{"compound": "ZnCo3Fe8O16", "space_group": "P-4m2", "method": "r2SCAN+U", "mean free path at which the normalized cumulative κph reaches 0.5 at 300 K in r²SCAN+U BTE calculations [nm]": 187.3, "four-phonon contribution to the total scattering rate of heat-carrying phonons at 300 K (BTE, r2SCAN+U) [%]": 4.0}